DFT results

monoclinic HfO₂, O-site F paired with O-site C; hybrid DFT (HSE06) (remark: C_O–F_O(+7) has rearranged away from the named sites; C_O–F_O(+7) may not be converged; C_O–F_O(+5) may not be converged); (7+/5+) defect level above the top of the valence band: 1.95 eV; (7+/5+) defect level below the bottom of the conduction band: 3.74 eV
Hf₂N₂S (P3̄m1, no. 164), N vacancy; DD-RSH-CAM (remark: further charges may be stable); (3+/2+) defect level above the top of the valence band: 0.50 eV; (3+/2+) defect level below the bottom of the conduction band: 1.39 eV; (2+/+) defect level above the top of the valence band: 0.66 eV; (2+/+) defect level below the bottom of the conduction band: 1.23 eV; (+/0) defect level above the top of the valence band: 1.88 eV; (+/0) defect level below the bottom of the conduction band: 0.01 eV
a-Zn₀.₂Sn₀.₂O₀.₆, C interstitial, mean across sites; DFT (r2SCAN) (remark: the same calculation in HSE06 failed its lab check; a learned potential made the glass); (4+/2+) defect level above the top of the valence band: 1.25 eV; (2+/0) defect level above the top of the valence band: 1.77 eV
CaSe2O5 (Pbca), interstitial H; r2SCAN with HSE06 band edges; (+/0) defect level above the top of the valence band: 2.50 eV; (+/0) defect level below the bottom of the conduction band: 2.41 eV; (0/-) defect level above the top of the valence band: 3.12 eV; (0/-) defect level below the bottom of the conduction band: 1.78 eV
rocksalt BaS (Fm3̄m, no. 225), S-site P; hybrid DFT (HSE06); (3+/0) defect level above the top of the valence band: 0.93 eV; (3+/0) defect level below the bottom of the conduction band: 2.19 eV; (0/-) defect level above the top of the valence band: 1.67 eV; (0/-) defect level below the bottom of the conduction band: 1.44 eV
alpha-ZrI2 (P21/m), O on I's site, site 2e at 0.95 0.25 0.65; DD-RSH-CAM; (+/0) defect level above the top of the valence band: 0.34 eV; (+/0) defect level below the bottom of the conduction band: 0.25 eV
α-quartz SiO2 (P3221), Zr on Si's site next to interstitial F; PBE0 (remark: Zr_Si–F_i can rearrange into a lower defect); (0/-) defect level above the top of the valence band: 2.33 eV
DyNaSe₂ (R3̄m, no. 166), Se-site N; r2SCAN+rVV10 with HSE06 band edges (remark: further charges may be stable; 4f levels left out); (0/-) defect level above the top of the valence band: 0.34 eV; (0/-) defect level below the bottom of the conduction band: 2.28 eV
Si5O(PO4)6 (R-3), O vacancy, site 18f at 0.06 0.21 0.96; r2SCAN with HSE06 band edges (remark: further charges may be stable); (2+/0) defect level above the top of the valence band: 2.71 eV; (2+/0) defect level below the bottom of the conduction band: 5.13 eV; (0/-) defect level above the top of the valence band: 7.13 eV; (0/-) defect level below the bottom of the conduction band: 0.71 eV; (-/2-) defect level above the top of the valence band: 7.74 eV; (-/2-) defect level below the bottom of the conduction band: 0.10 eV
Ca₂Ge₇O₁₆ (P4̄b2, no. 117), O-site Cl, Wyck. 8i, x/a = 0.07, y/b = 0.86, z/c = 0.34; hybrid DFT (HSE06); (+/-) defect level above the top of the valence band: 4.25 eV; (+/-) defect level below the bottom of the conduction band: 0.85 eV
Sc₂SeS₂ (Immm, no. 71), S interstitial; r2SCAN with HSE06 band edges; (0/-) defect level above the top of the valence band: 1.96 eV; (0/-) defect level below the bottom of the conduction band: 0.17 eV
TaSr₂N₃ (C2/c, no. 15), N interstitial; r2SCAN with HSE06 band edges (remark: further charges may be stable); (+/0) defect level above the top of the valence band: 1.01 eV; (+/0) defect level below the bottom of the conduction band: 2.50 eV; (0/-) defect level above the top of the valence band: 2.20 eV; (0/-) defect level below the bottom of the conduction band: 1.31 eV
Ca₂NF (Fd3̄m, no. 227), N-site C; r2SCAN with HSE06 band edges (remark: further charges may be stable); (+/0) defect level above the top of the valence band: 1.07 eV; (+/0) defect level below the bottom of the conduction band: 1.93 eV; (0/-) defect level above the top of the valence band: 2.10 eV; (0/-) defect level below the bottom of the conduction band: 0.90 eV
ordered ZnTe₀.₅S₀.₅ (Cm, no. 8), Te vacancy, Wyck. 2a, frac. coords. 0.43 0 0.79; DD-RSH-CAM (remark: further charges may be stable); (2+/0) defect level above the top of the valence band: 1.19 eV; (2+/0) defect level below the bottom of the conduction band: 1.34 eV
a-Ga₀.₄O₀.₆, O-site P, mean across sites; DFT (r2SCAN) (remark: the same calculation in HSE06 failed its lab check; a learned potential made the glass); (+/0) defect level above the top of the valence band: 2.35 eV; (0/-) defect level above the top of the valence band: 1.59 eV; (+/-) defect level above the top of the valence band: 1.97 eV
K3Ag3As2 (R-3m), Gd on Ag's site; hybrid DFT (HSE06) (remark: 4f levels left out); (2+/+) defect level above the top of the valence band: 0.28 eV; (2+/+) defect level below the bottom of the conduction band: 1.36 eV; (+/0) defect level above the top of the valence band: 1.05 eV; (+/0) defect level below the bottom of the conduction band: 0.59 eV
VCu₂RbS₄ (Ama2, no. 40), vanadium-site Si; hybrid DFT (HSE06); (0/-) defect level above the top of the valence band: 0.52 eV; (0/-) defect level below the bottom of the conduction band: 1.63 eV
wurtzite-derived CdGeN₂, Ge-site Sb; hybrid DFT (HSE06); (+/0) defect level above the top of the valence band: 2.25 eV; (+/0) defect level below the bottom of the conduction band: 0.02 eV
Mg3Se2S (Cc), Li on Mg's site, site 4a at 0.02 0.42 0.01; r2SCAN+rVV10 with HSE06 band edges (remark: further charges may be stable); (0/-) defect level above the top of the valence band: 1.33 eV; (0/-) defect level below the bottom of the conduction band: 2.52 eV
Ni₃Cs₂S₄ (P6₃/mmc, no. 194), S-site P, atomic position 4e: 0, 0, 0.15; r2SCAN+rVV10 with HSE06 band edges; (+/0) defect level above the top of the valence band: 0.60 eV; (+/0) defect level below the bottom of the conduction band: 1.78 eV; (0/-) defect level above the top of the valence band: 1.38 eV; (0/-) defect level below the bottom of the conduction band: 1.00 eV
Al₄SiO₈ (C2/m, no. 12), O interstitial; hybrid DFT (HSE06); (+/0) defect level above the top of the valence band: 1.11 eV; (+/0) defect level below the bottom of the conduction band: 5.52 eV; (0/2-) defect level above the top of the valence band: 2.45 eV; (0/2-) defect level below the bottom of the conduction band: 4.18 eV
Al₂InAs₃ (Cc, no. 9), As on the Al site, Wyck. 4a, frac. coords. 0.0 0.42 1; hybrid DFT (HSE06); (2+/+) defect level above the top of the valence band: 0.72 eV; (2+/+) defect level below the bottom of the conduction band: 1.32 eV; (+/0) defect level above the top of the valence band: 1.12 eV; (+/0) defect level below the bottom of the conduction band: 0.92 eV; (0/-) defect level above the top of the valence band: 2.00 eV; (0/-) defect level below the bottom of the conduction band: 0.04 eV
CsNa8B21O36 (I-4), O vacancy, site 8g at 0.1 0.79 0.96; r2SCAN with HSE06 band edges (remark: further charges may be stable); (2+/0) defect level above the top of the valence band: 3.84 eV; (2+/0) defect level below the bottom of the conduction band: 2.71 eV
CuLa₃GeS₇ (P6₃, no. 173), La-site Zr; r2SCAN with HSE06 band edges (remark: further charges may be stable); (+/0) defect level above the top of the valence band: 1.99 eV; (+/0) defect level below the bottom of the conduction band: 0.71 eV
rhombohedral Sb2Te3 (R-3m), interstitial Sb; r2SCAN+rVV10 with HSE06 band edges; (3+/-) defect level above the top of the valence band: 0.21 eV; (3+/-) defect level below the bottom of the conduction band: 0.22 eV
InHgAsSe (R3m, no. 160), As-site C; r2SCAN+rVV10 with HSE06 band edges; (0/-) defect level above the top of the valence band: 0.02 eV; (0/-) defect level below the bottom of the conduction band: 0.18 eV
ordered AgGaTe₀.₅S₁.₅ (C2, no. 5), Ag-site Sr; hybrid DFT (HSE06); (+/0) defect level above the top of the valence band: 1.89 eV; (+/0) defect level below the bottom of the conduction band: 0.02 eV
Ag3NSeO3 (R3c), interstitial Ag; hybrid DFT (HSE06); (+/0) defect level above the top of the valence band: 1.77 eV; (+/0) defect level below the bottom of the conduction band: 0.08 eV
ScBiO₃ (R3c, no. 161), Bi on the Sc site; hybrid DFT (HSE06); (2+/0) defect level above the top of the valence band: 1.63 eV; (2+/0) defect level below the bottom of the conduction band: 2.65 eV
hexagonal Li₃P (P6₃/mmc, no. 194), P-site Ge; r2SCAN with HSE06 band edges; (0/-) defect level above the top of the valence band: 0.84 eV; (0/-) defect level below the bottom of the conduction band: 0.46 eV
amorphous La2Si2O7, H on O's site, mean over sites; DFT (r2SCAN) (remark: the same calculation in HSE06 failed its lab check; a learned potential made the glass); (+/0) defect level above the top of the valence band: 4.19 eV; (0/-) defect level above the top of the valence band: 3.27 eV; (+/-) defect level above the top of the valence band: 3.73 eV
SnAlCuSe₄ (I4̄, no. 82), Cu vacancy; hybrid DFT (HSE06); (0/-) defect level above the top of the valence band: 0.07 eV; (0/-) defect level below the bottom of the conduction band: 1.52 eV